Pd6Ag5As (space group Immm) | r2SCAN | energy above hull 1 meV/atom | cohesive energy 3.66 eV/atom | states at Fermi level 0.27 per eV per atom | unenhanced Sommerfeld coefficient 7.6 mJ/(mol K²) | density 10.86 g/cm³
InAg5Mg7 (space group Imm2, #44) | r2SCAN | energy above hull 71 meV/atom | cohesive energy 2.33 eV/atom | states at Fermi level 0.24 per eV per atom | unenhanced Sommerfeld coefficient 7.3 mJ/(mol K²) | density 5.25 g/cm³
La8Ge5Sb (space group I-4, #82) | r2SCAN | energy above hull 4 meV/atom | cohesive energy 4.84 eV/atom | states at Fermi level 0.72 per eV per atom | unenhanced Sommerfeld coefficient 23.8 mJ/(mol K²) | density 6.28 g/cm³ | formation energy with spin-orbit coupling -1.032 eV/atom
Mn4O7F (space group P1, #1) | r2SCAN+U | energy above hull 54 meV/atom | states at Fermi level 0.03 per eV per atom | unenhanced Sommerfeld coefficient 0.8 mJ/(mol K²) | density 5.05 g/cm³
Ag2FeGeSe4 (space group Pmn21) | r2SCAN | vibrational entropy (50 K) 63.2 J/(mol K) | vibrational entropy (100 K) 142.4 J/(mol K) | vibrational entropy (200 K) 256.0 J/(mol K) | vibrational entropy (298 K) 330.4 J/(mol K) | vibrational entropy (600 K) 466.4 J/(mol K) | vibrational entropy (1000 K) 568.0 J/(mol K); vs measured: Ag2FeGeSe4 (phase not stated): standard entropy = 307 J/(mol K) (298 K, first of two phase regions, EMF of galvanic cells)
α-NiMoO4 (space group C2/m) | r2SCAN+U | isochoric heat capacity (50 K) 13.2 J/(mol K) | isochoric heat capacity (100 K) 45.0 J/(mol K) | isochoric heat capacity (200 K) 88.8 J/(mol K) | isochoric heat capacity (298 K) 111.0 J/(mol K) | isochoric heat capacity (600 K) 136.2 J/(mol K) | isochoric heat capacity (1000 K) 144.6 J/(mol K)
SnGa6La2 (space group P-3m1, #164) | r2SCAN | energy above hull 80 meV/atom | cohesive energy 3.65 eV/atom | states at Fermi level 0.37 per eV per atom | unenhanced Sommerfeld coefficient 7.83 mJ/(mol K²) | density 6.96 g/cm³ | formation energy with spin-orbit coupling -0.526 eV/atom
Mo5W7 (space group Cmmm, #65) | r2SCAN | energy above hull 7 meV/atom | cohesive energy 6.99 eV/atom | states at Fermi level 0.46 per eV per atom | unenhanced Sommerfeld coefficient 13.0 mJ/(mol K²) | density 15.47 g/cm³ | formation energy with spin-orbit coupling 0.007 eV/atom
RuGe (space group Pm-3m) | PBEsol+DMFT | electronic heat capacity coefficient γ 0.884 mJ/(mol K²)
CrAg3F7 (space group Cm, #8) | r2SCAN+U | energy above hull 29 meV/atom | states at Fermi level 0.14 per eV per atom | unenhanced Sommerfeld coefficient 3.6 mJ/(mol K²) | density 5.68 g/cm³
γ2-Al8Mn5 (space group R3m, #160) | r2SCAN | vibrational entropy (50 K) 16 J/(mol K) | vibrational entropy (100 K) 77 J/(mol K) | vibrational entropy (200 K) 217 J/(mol K) | vibrational entropy (298 K) 326 J/(mol K) | vibrational entropy (600 K) 540 J/(mol K) | vibrational entropy (1000 K) 702 J/(mol K)
Ni8V (101) surface (space group I4/mmm, #139), 9.4 Å thin film | PBEsol+DMFT | electronic heat capacity coefficient γ 76.716 mJ/(mol K²)
Ba2MgF6 (space group P-3m1) | r2SCAN | vibrational entropy (50 K) 21.6 J/(mol K) | vibrational entropy (100 K) 74.7 J/(mol K) | vibrational entropy (200 K) 174.6 J/(mol K) | vibrational entropy (298 K) 249.3 J/(mol K) | vibrational entropy (600 K) 396.0 J/(mol K) | vibrational entropy (1000 K) 508.5 J/(mol K)
Ti2N (space group R-3m) | PBEsol+DMFT | electronic heat capacity coefficient γ 7.647 mJ/(mol K²)
Ba3V2O8 (space group R-3m) | r2SCAN+rVV10, harmonic, at constant volume | harmonic heat capacity at 298 K by r2SCAN 252 J/(mol K)
Ga3Zn5Y2 (space group P-4m2, #115) | r2SCAN | energy above hull 42 meV/atom | cohesive energy 2.87 eV/atom | states at Fermi level 0.32 per eV per atom | unenhanced Sommerfeld coefficient 7.5 mJ/(mol K²) | density 6.62 g/cm³
Ca3BaF8 (space group Pm-3m, #221) | r2SCAN | isochoric heat capacity (50 K) 46 J/(mol K) | isochoric heat capacity (100 K) 139 J/(mol K) | isochoric heat capacity (200 K) 236 J/(mol K) | isochoric heat capacity (298 K) 268 J/(mol K) | isochoric heat capacity (600 K) 290 J/(mol K) | isochoric heat capacity (1000 K) 296 J/(mol K)
AlPdRuMn (space group F-43m, #216) | r2SCAN | energy above hull 76 meV/atom | cohesive energy 4.88 eV/atom | states at Fermi level 0.54 per eV per atom | unenhanced Sommerfeld coefficient 5.12 mJ/(mol K²) | density 8.67 g/cm³
TiZr3Te20 (space group Amm2, #38) | r2SCAN+rVV10 | energy above hull 4 meV/atom | cohesive energy 3.57 eV/atom | states at Fermi level 0.03 per eV per atom | unenhanced Sommerfeld coefficient 1.7 mJ/(mol K²) | density 5.94 g/cm³ | formation energy with spin-orbit coupling -0.524 eV/atom
Ti5HfC5 (space group C2/m, #12) | r2SCAN+DMFT at 600 K with a fixed double counting | magnetic ions' share of the states at the poorer edge of the gap by DMFT, taken as 0 if there is no gap or a wide band sets it 0.00 % | electronic heat capacity coefficient by DMFT 9.7 mJ/(mol K²)
PtNiMn2N (space group P4/mmm, #123) | r2SCAN | energy above hull 0.0 meV/atom | cohesive energy 4.86 eV/atom | states at Fermi level 0.29 per eV per atom | unenhanced Sommerfeld coefficient 3.45 mJ/(mol K²) | density 10.6 g/cm³ | formation energy with spin-orbit coupling -0.534 eV/atom
VCr3 (space group Fm-3m) | PET-OMAD-S (machine-learned potential) | mean linear thermal expansion coefficient at 300 K 8.140 10⁻⁶/K | mean Grüneisen parameter at 300 K 1.745 | heat capacity at constant pressure at 300 K 89.72 J/(mol K) | entropy at 298.15 K 92.24 J/(mol K)
In3ZnRh4 (space group P4/mmm, #123) | r2SCAN | energy above hull 0.0 meV/atom | cohesive energy 4.32 eV/atom | states at Fermi level 0.21 per eV per atom | unenhanced Sommerfeld coefficient 4.00 mJ/(mol K²) | density 10.9 g/cm³
SrAs2 (space group Pnma, #62) | r2SCAN+rVV10 | energy above hull 26 meV/atom | cohesive energy 3.60 eV/atom | states at Fermi level 0.11 per eV per atom | unenhanced Sommerfeld coefficient 0.78 mJ/(mol K²) | density 5.14 g/cm³